Simulation summary

With r2SCAN+U+rVV10, we obtain for CrF5 (space group P21) a mean Bader charge (Cr) of 2.47 e and a mean Bader charge (F) of -0.49 e.

Calculations on TiNb<sub>3</sub>O<sub>6</sub> (space group R-3) with r2SCAN+U yield a mean Bader charge (Ti) of 2.35 e, a mean Bader charge (Nb) of 1.74 e and a mean Bader charge (O) of -1.26 e.